CsLi$_4$Cl$_5$ (No. 65) by DFT (PBE) => net magnetic moment 0.00 μB per formula unit
dysprosium orthoaluminate perovskite by DFT (r2SCAN) (remark: other calculations of this phase find no net moment) => net magnetic moment 5.0 μB per formula unit
ZrTaFe$_2$Ir$_2$Ga$_2$ (No. 115) by optB86b-vdW (remark: another spin order may be lower) => net magnetic moment 1.03 μB per formula unit
YCoW$_2$O$_8$ (No. 1) by r²SCAN+U (remark: the magnetic order is undecided) => net magnetic moment 2.00 μB per formula unit
InGaAlVAs$_4$ (No. 6) by r²SCAN0 (remark: another spin order may be lower) => net magnetic moment 2.0 μB per formula unit
Ru2VGa (I4/mmm) by DFT (r2SCAN) => net magnetic moment 0.00 μB per formula unit
Co$_2$Ni$_7$ (No. 162) by LDA (VWN) => net magnetic moment 7.52 μB per formula unit
CoPt$_8$ (No. 139) by DFT (r2SCAN) (remark: doubtful: two programs disagree under PBEsol) => net magnetic moment 4.03 μB per formula unit
Ca$_2$CrO$_4$ (No. 139) by DFT (r2SCAN) (remark: another spin order may be lower) => net magnetic moment 2.00 μB per formula unit
SrPtSb (P-6m2) by r²SCAN+rVV10 => net magnetic moment 0.00 μB per formula unit
CoPtCu$_5$ (No. 160) by DFT (r2SCAN) (remark: another spin order may be lower) => net magnetic moment 1.79 μB per formula unit
K2TiF6 (P-3m1) by hybrid DFT (HSE06) => net magnetic moment 0.00 μB per formula unit
InV$_2$Cl$_6$ (No. 10) by r²SCAN+rVV10 => net magnetic moment 0.00 μB per formula unit
Cd$_4$SeS$_3$ (No. 31) by HSE06+D3 => net magnetic moment 0.00 μB per formula unit
Li$_{16}$In$_2$S$_7$ (No. 139) by DFT (r2SCAN) => net magnetic moment 0.00 μB per formula unit
BaMoCl$_6$ (No. 148) by PBEsol+SOC => net magnetic moment 1.99 μB per formula unit